Calculated properties

SbSeI (space group Pnma) by PBE+D3 => highest vibrational frequency at Γ including longitudinal-transverse optical splitting 211 cm-1
rutile MgF2 (space group P42/mnm) by BLYP => highest vibrational frequency at Γ including longitudinal-transverse optical splitting 584 cm-1